Simulation summary

gallium niobium oxide (Ga2NbO5) in #11 was studied in r2SCAN, where its volume of the unit cell (Z = 2) equals 187.0 Å³.

Ba2MgN6C6O6 in #148 was studied in r2SCAN, where its volume of the unit cell (hexagonal axes) equals 717.3 Å³ and its number of atoms in the cell equals 63.